DFT results

CuPt-ordered InGaAs2 in R3m by PET-OMat-S (machine-learned potential) → unit cell volume (hexagonal axes) 321.4 Å³, number of formula units Z 3
V3WSi2 in Fmm2 by TM → volume of the unit cell 322.0 Å³, number of atoms in the cell 24, volume per atom 13.42 Å³
trigonal Cu2NaTe2Tl in P-3m1 by DFT (PBEsol) → unit-cell volume (6 atoms) 150.4 Å³
trigonal LiS4Ti2 in P3m1 by r2SCAN+rVV10 → cell volume (7 atoms) 121.5 Å³, volume per atom 17.36 Å³
monoclinic Cu2O5Y2 in P21/m by r2SCAN+U → unit cell volume 248.8 Å³, number of formula units Z 2
tetragonal BaCrCuO5Y in P4mm by MACE-MPA-0 (machine-learned potential) → unit-cell volume (Z = 1) 121.2 Å³
MnGa(PO4)2 in P-1 by r2SCAN+U → unit cell volume (Z = 1) 127.4 Å³
hexagonal Al2Ge3Li3 in P63/mcm by DFT (r2SCAN) → volume of the conventional unit cell 272.8 Å³, number of atoms in the cell 16
rhombohedral Cl6In2MgPb in R3 by DFT (r2SCAN) → unit cell volume (hexagonal axes) 871.2 Å³, number of formula units Z 3
orthorhombic As2Ba3Si2 in Immm by PET-OMat-S (machine-learned potential) → conventional cell volume 430.4 Å³, number of formula units Z 2, volume per atom 30.74 Å³
rhombohedral In3Te4 in R-3m by optB86b-vdW → conventional cell volume (hexagonal axes, Z = 3) 650.3 Å³
AuAsOSe in P21 by DFT (r2SCAN) → unit cell volume 374.9 Å³, number of formula units Z 4
tetragonal O6Pb2SnTi in P4/mmm by PBE+U → conventional cell volume (10 atoms) 133.5 Å³
tetragonal germanium ditelluride (GeTe2) in P42/nmc by r2SCAN+rVV10 → unit cell volume (6 atoms) 193.0 Å³
tetragonal Ca3Fe2Hf2O12Si in I41/acd by r2SCAN+U → unit cell volume (160 atoms) 1997 Å³, volume per atom 12.48 Å³
rhombohedral KO2Tl in R-3m by DFT (PBEsol) → volume of the conventional unit cell (hexagonal axes, Z = 3) 187.0 Å³, volume per atom 15.58 Å³
orthorhombic Ge2O8SiTi in Pmmm by SevenNet-0 (machine-learned potential) → cell volume 114.4 Å³, number of formula units Z 1
monoclinic Ge2HfSi2Ti2Zr in Pm by MACE-MPA-0 (machine-learned potential) → unit cell volume 266.7 Å³, number of formula units Z 2, volume per atom 16.67 Å³
HfTiSi2N4O2 in P1 by DFT (PBE) → cell volume V 138.5 Å³, number of formula units Z 1
triclinic Cs2H2SeTe in P1 by rMS-RPBEl → cell volume V (Z = 1) 266.1 Å³, volume per atom 44.35 Å³
monoclinic perovskite bismuth scandate by r2SCAN+rVV10 → unit cell volume 542.0 Å³, number of atoms in the cell 40, volume per atom 13.55 Å³
triclinic C7H9NO4S in P-1 by r2SCAN+rVV10 → conventional cell volume (44 atoms) 383.7 Å³
LiSn2As2 in R-3m by r2SCAN+rVV10 → unit cell volume (hexagonal axes, Z = 3) 349.1 Å³, volume per atom 23.27 Å³
orthorhombic GeO8Si3 in Pmmm by PET-OMAD-S (machine-learned potential) → volume of the unit cell 99.00 Å³, number of formula units Z 1, volume per atom 8.250 Å³